We ran HSE06 + SOC on holes in TlHgAsS3 (Cmce) and found that its Seebeck coefficient (1e+18 cm⁻³ doping, 600 K) is 691 μV/K, its Seebeck coefficient (1e+19 cm⁻³ doping, 600 K) is 493 μV/K, its Seebeck coefficient (1e+20 cm⁻³ doping, 600 K) is 299 μV/K and its Seebeck coefficient (1e+21 cm⁻³ doping, 600 K) is 122 μV/K.
We ran r2SCAN + SOC on conduction-band electrons in Mo2SeS3 (P3m1) (remark: The undoped crystal's own electrons and holes change the coefficient by 10 μV/K or more up to 10¹⁹ per cm³ at 900 K, and the second set's often at heavier doping and lower temperature too. Those values hang on the gap, and on giving electrons and holes the same relaxation time. r2SCAN usually makes a gap too narrow. HSE06 gives these bands a gap of 1.16 eV) and found that its Seebeck coefficient (1e+18 cm⁻³ doping, 600 K) is -627 μV/K, its Seebeck coefficient (1e+19 cm⁻³ doping, 600 K) is -432 μV/K, its Seebeck coefficient (1e+20 cm⁻³ doping, 600 K) is -241 μV/K and its Seebeck coefficient (1e+21 cm⁻³ doping, 600 K) is -108 μV/K.
We ran HSE06 + SOC on conduction-band electrons in K4PbO4 (P-1) and found that its Seebeck coefficient (1e+18 cm⁻³ doping, 600 K) is -506 μV/K, its Seebeck coefficient (1e+19 cm⁻³ doping, 600 K) is -311 μV/K and its Seebeck coefficient (1e+20 cm⁻³ doping, 600 K) is -134 μV/K.
When electrons in NaBr·2H2O (P21/c) is calculated with r2SCAN + SOC, the Seebeck coefficient (1e+18 cm⁻³ doping, 600 K) is -475 μV/K, the Seebeck coefficient (1e+19 cm⁻³ doping, 600 K) is -280 μV/K and the Seebeck coefficient (1e+20 cm⁻³ doping, 600 K) is -112 μV/K.